Calculated properties

the study of a defect in DD-RSH-CAM (on r²SCAN+rVV10's structures) predicts that B substituting for C in GeSi$_{3}$C$_{4}$ (No. 186) has a DD-RSH-CAM acceptor transition level of the defect relative to the valence band maximum of 0.62 eV and a min(E$_{T}$ − E$_{V}$, E$_{C}$ − E$_{T}$) for the deepest defect level in DD-RSH-CAM of 0.62 eV.